Simulation summary

We ran PET-OMAD-S (machine-learned potential) on BaZnOTe (P6₃mc) and found that its lowest zone-centre optic mode frequency (negative when imaginary) is 41.41 cm^-1, its isotropic average of the lattice thermal conductivity tensor at 300 K is 3.615 W/mK, its lattice thermal conductivity perpendicular to the c axis at 300 K is 4.486 W/mK, its lattice thermal conductivity in the c direction at 300 K is 1.874 W/mK and its mean phonon thermal conductivity κph at 300 K, excluding phonon-isotope scattering is 3.661 W/mK.

When TiW2Ru5B2 (P4/mbm) is calculated with r2SCAN, the unscreened free-electron (Drude) plasma energy is 3.02 eV, the minimum principal-axis bare plasma energy ħω_p,min is 1.38 eV, the percentage of solar radiation absorbed by an opaque slab is 44 %, the T_vis of a 10 nm film is 12 %, the hyperbolic bandwidth is 0.35 eV and the ⟨ε2^inter⟩ (800–2500 nm) is 19.

We ran r2SCAN on PdAu₄In (C2/m) and found that its Pd-site Vzz is 4.84 ×10²¹ V/m², its magnitude of e²qQ/h at the Pd site is 77.2 MHz, its highest Pd NQR frequency is 23.1 MHz, its In-site Vzz is -4.11 ×10²¹ V/m² and its EFG asymmetry parameter η at the In site is 0.19.

We ran r2SCAN on LaAgZn₃ (P6₃/mmc) and found that its unscreened free-electron (Drude) plasma energy is 3.98 eV, its minimum principal-axis bare plasma energy ħω_p,min is 3.67 eV, its first (lowest) plasmon energy is 11.84 eV, its plasmonic figure of merit −ε′/ε″ at 633 nm is 0.44, its percentage of solar radiation absorbed by an opaque slab is 35 % and its T_vis of a 10 nm film is 27 %.

When TbCu4Al8 (I4/mmm) is calculated with r2SCAN, the intraband plasma frequency Ωp is 4.6 eV, the rms Fermi velocity is 0.70 ×10⁶ m/s, the N_↑(EF) + N_↓(EF) is 0.24 per eV per atom, the electron-phonon coupling strength is 0.25, the transport electron-phonon coupling constant is 0.25 and the λtr-weighted median phonon energy is 21 meV.

We ran PBEsol on HfTa₂W₃ (Cmm2) (cell parameters taken from TiTa₂W₃) and found that its ρ(300 K) is 22.8 μΩ cm.

When Hg4Se3S (Amm2) (-3% uniaxial strain along [010]) is calculated with Stillinger-Weber (force field), the lowest zone-centre optic mode frequency (negative when imaginary) is 16.07 cm^-1.

When Lu₂FeAl₄Ge₂ (I4/mmm) is calculated with r2SCAN, the DOS at the Fermi level is 0.37 per eV per atom.

When a Cd interstitial in Ag₂CdSiSe₃S (Cm) is calculated with r2SCAN+rVV10, against HSE06's band edges, the donor depth below Ec is 0.40 eV and the deepest defect level measured from the nearest band edge is 0.56 eV.

We ran r2SCAN on Sr₃AgGa₂ (Cmmm) and found that its Ag-site Vzz is -1.20 ×10²¹ V/m², its EFG asymmetry parameter η at the Ag site is 0.15, its Ga-site Vzz is -0.71 ×10²¹ V/m², its EFG asymmetry parameter η at the Ga site is 0.65, its magnitude of e²qQ/h at the Ga site is 2.96 MHz and its highest Ga NQR frequency is 1.58 MHz.

We ran r2SCAN with HSE06 band edges on a Se vacancy in YBO₂Se (Cmc2₁) (remark: further charges may be stable) and found that its ZPL of the conduction-band-to-defect transition (initial charge state +2) is 1.74 eV, its relaxation energy E_rel (electron capture, initial charge +2) is 0.63 eV, its average phonon energy for electron capture in charge state +2 is 32 meV, its lower limit on the Huang–Rhys factor for electron capture by a center of charge +2 is 19.7, its classical barrier height Eb for radiationless electron capture at defect charge +2 is 0.49 eV and its peak emission energy Eem for electron capture at charge +2 (if radiative) is 1.11 eV.

We ran PBEsol on Nb₃In (P4/mmm) and found that its direction-averaged ωp is 4.014 eV, its unscreened plasma energy in the basal plane is 4.322 eV, its intraband plasma energy for polarisation parallel to the c axis is 3.315 eV, its direction-averaged resistivity scaling figure of merit (ρ0λ) is 14.60 10⁻¹⁶ Ω m², its (ρλ)_ab is 13.03 10⁻¹⁶ Ω m² and its (ρλ)_c is 19.25 10⁻¹⁶ Ω m².